Simulation summary

Tl3SbS4 (P-1), (010) surface, ending in Tl over S, from the bulk band edges
functional: r2SCAN+rVV10
surface ionization energy: 5.0 eV

α-quartz SiO<sub>2</sub>, defect pair of hafnium substituting for silicon and boron substituting for silicon
functional: HSE06
remark: the host may rearrange around B_Si–Hf_Si(+1)
total magnetic moment in charge state +1: 2 Bohr magnetons

Nb1 Ni1 Si3 (Cmmm), ε_[001] = +1.6%, uniaxial
functional: PBEsol
volume per atom: 14 Å³ per atom

Sc2InTe4 (Cmcm)
functional: r2SCAN+rVV10
Drude plasma energy ħΩ_p: 1.52 eV
Fermi-surface rms average of v<sub>F</sub>: 3.85 ×10⁵ m/s
λ × ρ<sub>0</sub>: 83.7 ×10⁻¹⁶ Ω m²
lowest plasma frequency ω<sub>p</sub>: 0.73 eV
Drude plasma energy (maximum over directions): 2.30 eV
resistivity–mean free path product along the best axis: 36.1 ×10⁻¹⁶ Ω m²

Ni9IrPt2 (P4/mmm)
functional: r2SCAN
magnitude of the Ni spin magnetic moment with spin-orbit coupling: 0.92 Bohr magnetons
magnitude of the Ir spin magnetic moment with spin-orbit coupling: 0.84 Bohr magnetons
magnitude of the Pt spin magnetic moment with spin-orbit coupling: 0.34 Bohr magnetons
net spin magnetic moment including spin–orbit interaction: 9.29 μB per formula unit

Au1 H2 Na1 (R-3m)
functional: LDA
remark: doubtful: it relaxed to a cell whose proportions differ from the given one's by over 8%
elastic stiffness c33: 83.29 GPa
elastic stiffness c44: 12.08 GPa
Hill-averaged Poisson ratio: 0.406
longitudinal sound speed in the polycrystalline material: 2.460 km s⁻¹
transverse sound velocity v<sub>t</sub> of the polycrystalline aggregate: 0.979 km s⁻¹
θ<sub>D</sub>^el: 142.3 K

Au1 Ta1 Zr1 (P4/nmm)
functional: EAM (force field)
remark: doubtful: it relaxed to a cell whose proportions differ from the given one's by over 8%
frequency of the highest optical mode at Γ in the computed cell: 175.8 cm⁻¹

PbGd8O13 (P21/m)
functional: r2SCAN
remark: the magnetic order is undecided
magnetic moment: 0.0 μB/atom

Ge2 Nb1 (P6<sub>4</sub>22)
functional: r2SCAN
imaginary dielectric function ε<sub>2</sub> (interband only) at 3 eV: 25
imaginary dielectric function ε<sub>2</sub> (interband only) at 5 eV: 17

Ca4 Ge3 Ni4 (Cmcm)
functional: r2SCAN
calcium 3d density of states at the Fermi energy per eV per calcium atom: 0.22
nickel 3d density of states at the Fermi energy per eV per nickel atom: 0.51
germanium 4s density of states at the Fermi energy per eV per germanium atom: 0.022
germanium 4p density of states at the Fermi energy per eV per germanium atom: 0.38

C18H16ClNO (P21)
functional: r2SCAN+rVV10
E<sub>f</sub>: 0.0 eV per atom

Cs2Hg2Br2I3Cl (Pm), +1.6% uniaxial strain along [001], other dimensions held
functional: r2SCAN
remark: doubtful: the cell may not be fully relaxed
distance from iodine to the furthest atom in its first coordination sphere: 2.781 Å

Ge1 Mg1 N2 (I-42d), 600 K
functional: r2SCAN
median mean free path of heat carriers: 62 nm
median group velocity of heat-carrying phonons: 4.5 km s⁻¹
median lifetime of heat-carrying phonons: 13 ps

half-Heusler HfNiSn (F-43m)
functional: LDA
E<sub>f</sub>: -0.7 eV per atom

Heusler ScPd<sub>2</sub>Al (Fm-3m), neutral scandium monovacancy, Sc-rich limit
functional: r2SCAN
unrelaxed defect formation energy: 3.26 eV
ΔM<sub>net</sub>: 0.0 Bohr magnetons

Li4 O5 Se1 (C2/c), carbon substituting for oxygen, Wyckoff position 8f (0.09, 0.18, 0.93), at the chemical potential limit most favorable to the defect
functional: r2SCAN with HSE06 band edges
remark: further charges may be stable
formation energy E<sub>f</sub> of the defect with charge +2 for a Fermi level at the top of the valence band: 3.22 eV
formation energy E<sub>f</sub> of the defect with charge +1 for a Fermi level at the top of the valence band: 4.21 eV
formation energy E<sub>f</sub> of the defect with charge 0 for a Fermi level at the top of the valence band: 6.93 eV

Ru3 Sc2 Ta1 (Cmmm)
functional: r2SCAN
absorption cross section per particle volume (C<sub>abs</sub>/V) for a small sphere immersed in water, 400 to 700 nm: 9.8 μm²/μm³
absorption cross section per particle volume (C<sub>abs</sub>/V) for a small sphere immersed in water, 700 to 1350 nm: 5.4 μm²/μm³

orthorhombic RuGa<sub>2</sub>(111)/trigonal BaMg<sub>2</sub>Sb<sub>2</sub>(10-11) heterojunction, fit 2
functional: r2SCAN+rVV10 with HSE06 band edges
valence band offset of RuGa<sub>2</sub> with respect to BaMg<sub>2</sub>Sb<sub>2</sub>: 0.887 eV
conduction band offset of RuGa<sub>2</sub> with respect to BaMg<sub>2</sub>Sb<sub>2</sub>: 0.311 eV

In1 Pt1 Rh1 Y1 (F-43m)
functional: r2SCAN
occupation n_5s per In atom: 1.1
In 5s-band center vs. E<sub>F</sub> (occupied states): -6.45 eV
occupation n_5p per In atom: 2.1
In 5p-band center vs. E<sub>F</sub> (occupied states): -3.36 eV

As1 La1 S1 Sr1 (R3m)
functional: vdW-DF-cx
electron effective mass: 0.31 m_e

Ag5 Au1 Hf6 (Cmm2)
functional: PET-OMat-S (machine-learned potential)
lowest optical phonon frequency at Γ (imaginary shown as negative): 51.97 cm⁻¹

Al1 Ni12 Ti3 (P4/mmm)
functional: r2SCAN
DOS at the Fermi level: 0.36 per eV per atom

orthorhombic HfSi(110)/orthorhombic AlGaN<sub>2</sub>(010) [wurtzite (10-10)] interface, fit 2
functional: r2SCAN+rVV10
remark: this method failed a lab check: work of separation
ideal work of separation: 2.09 J/m^2

Ca1 Cl4 Sn1 (C2/m), biaxially strained by +2.4% in the (100) plane
functional: HSE06
calculated direct band gap: 3.921 eV